compound & space group & functional & result \\
\hline
wurtzite MgO & P6₃mc, no. 186 & PBE & unit cell volume 48.56 Å³; number of atoms in the cell 4 \\
Pu3Ru2Ag & P4/mmm & PBE & volume of the conventional unit cell 251.8 Å³; number of formula units Z 2 \\
Y₂SbAs & P4/mmm, no. 123 & MS-PBEl & unit-cell volume 109.6 Å³; number of atoms in the cell 4; volume per atom 27.40 Å³ \\
CuPdAsS & P4/nmm, no. 129 & PBEsol & cell volume (Z = 2) 161.4 Å³; volume per atom 20.17 Å³ \\